{"formula": "ThGa₂", "sg": "No. 141", "xc": "r2SCAN meta-GGA", "volume of the unit cell [Å³]": 266.0, "number of formula units Z": 4, "volume per atom [Å³]": 22.17}
{"formula": "pure-silica chabazite (SiO₂)", "xc": "r²SCAN+rVV10", "cell volume V (hexagonal axes) [Å³]": 2367, "number of atoms in the cell": 108}
{"formula": "Ta₃TiCo₂", "sg": "No. 42", "xc": "EAM (force field)", "conventional cell volume [Å³]": 376.2, "number of formula units Z": 4}
{"formula": "Mg₃CuO₄", "sg": "No. 221", "xc": "SevenNet-l3i5 (machine-learned potential)", "cell volume V [Å³]": 76.56, "number of formula units Z": 1}
{"formula": "Sn₃Si₃Ge₂", "sg": "No. 8", "xc": "SOGGA11", "unit cell volume (16 atoms) [Å³]": 415.2}
{"formula": "Cs₃UI₆", "sg": "No. 84", "xc": "r²SCAN+U", "volume of the unit cell (Z = 2) [Å³]": 1007}
{"formula": "Mg2Cd3Hg3Se2Te6", "sg": "P1", "xc": "DFT (PBEsol)", "remark": "doubtful: it relaxed to a cell whose proportions differ from the given one's by over 8%", "conventional cell volume [Å³]": 522.3, "number of atoms in the cell": 16}
{"formula": "Cu₂O(O₂)", "sg": "No. 13", "xc": "r²SCAN+U", "unit cell volume (10 atoms) [Å³]": 100.9}
{"formula": "LaPd₅Ge₂", "sg": "No. 12", "xc": "PET-MAD-S 1.6 (machine-learned potential)", "conventional cell volume [Å³]": 283.9, "number of atoms in the cell": 16}
{"formula": "PdNiSi2", "sg": "P4/mmm", "xc": "DFT (PBEsol)", "remark": "doubtful: it relaxed to a cell whose proportions differ from the given one's by over 8%", "cell volume V (Z = 1) [Å³]": 49.68, "volume per atom [Å³]": 12.42}
{"formula": "CsVMo₂O₈", "sg": "No. 164", "xc": "DFT (PBEsol)", "volume of the unit cell [Å³]": 221.0, "number of atoms in the cell": 12}
{"formula": "MoRuRhSi", "sg": "No. 139", "xc": "DFT (PBEsol)", "cell volume [Å³]": 212.6, "number of formula units Z": 4, "volume per atom [Å³]": 13.29}
{"formula": "Rh₂RuAl₄", "sg": "No. 160", "xc": "r2SCAN meta-GGA", "unit-cell volume (hexagonal axes) [Å³]": 302.5, "number of atoms in the cell": 21}
{"formula": "c-ZrO₂", "xc": "PW91", "cell volume V [Å³]": 132.5, "number of formula units Z": 4, "volume per atom [Å³]": 11.04}
{"formula": "CuAl3", "sg": "C2/c", "xc": "optB88-vdW", "conventional cell volume (Z = 4) [Å³]": 245.4}
{"formula": "HfTe₂", "sg": "No. 164", "xc": "r²SCAN+rVV10", "volume of the unit cell (3 atoms) [Å³]": 92.48}
{"formula": "CeGdO₃F", "sg": "No. 67", "xc": "r2SCAN meta-GGA", "cell volume (24 atoms) [Å³]": 326.6}
{"formula": "La₄SnSe₂S", "sg": "No. 139", "xc": "PET-OMat-S (machine-learned potential)", "unit cell volume (Z = 2) [Å³]": 473.1}
{"formula": "CuAuI₄", "sg": "No. 13", "xc": "DFT (PBE)", "cell volume (12 atoms) [Å³]": 479.6, "volume per atom [Å³]": 39.97}
{"formula": "BaIrNiZn", "sg": "No. 160", "xc": "DFT-LDA", "unit cell volume (hexagonal axes, 12 atoms) [Å³]": 247.5}
{"formula": "chalcopyrite-type CuPN₂", "xc": "PBEsol+D3", "unit-cell volume [Å³]": 151.4, "number of atoms in the cell": 16}
{"formula": "TaNSe", "sg": "No. 14", "xc": "DFT (PBEsol)", "volume of the unit cell (12 atoms) [Å³]": 172.2}
{"formula": "LaOs₄Sb₁₂", "sg": "No. 204", "xc": "r2SCAN meta-GGA", "unit cell volume [Å³]": 821.9, "number of atoms in the cell": 34}
{"formula": "SrZrPd₂", "sg": "No. 123", "xc": "r2SCAN meta-GGA", "cell volume (Z = 1) [Å³]": 88.26}
{"formula": "HfNi₂Si₂", "sg": "No. 139", "xc": "DFT (PBE)", "cell volume (10 atoms) [Å³]": 136.1}
{"formula": "B2 NiAl", "sg": "No. 221", "xc": "revTPSS", "unit-cell volume [Å³]": 23.37, "number of atoms in the cell": 2, "volume per atom [Å³]": 11.69}
{"formula": "MnSnVO₆", "sg": "No. 29", "xc": "r²SCAN+U+rVV10", "conventional cell volume (Z = 8) [Å³]": 754.6}
{"formula": "MgNi₄O₅(O₂)₂", "sg": "No. 13", "xc": "r2SCAN meta-GGA", "volume of the conventional unit cell [Å³]": 341.0, "number of atoms in the cell": 28}
{"formula": "Hg₄ZnSSe₄", "sg": "No. 160", "xc": "MACE-MPA-0 (machine-learned potential)", "unit cell volume (hexagonal axes, 30 atoms) [Å³]": 861.4}
{"formula": "CdHfMoO₆", "sg": "No. 149", "xc": "LAK", "unit cell volume (Z = 1) [Å³]": 117.6, "volume per atom [Å³]": 13.07}
{"formula": "Rb₃BeH₅", "sg": "No. 140", "xc": "r2SCAN meta-GGA", "unit cell volume [Å³]": 661.0, "number of atoms in the cell": 36}
{"formula": "ReN₂", "sg": "No. 14", "xc": "r2SCAN meta-GGA", "unit cell volume (Z = 4) [Å³]": 107.4, "volume per atom [Å³]": 8.950}